DFT results

## Tl2Bi2SnSe6 [P-31m]
DFT (r2SCAN) results
unit cell volume: 342.5 Å³
number of atoms in the cell: 11

## RbHoS2 [R-3m]
r2SCAN+rVV10 results
unit cell volume (hexagonal axes, 12 atoms): 319.3 Å³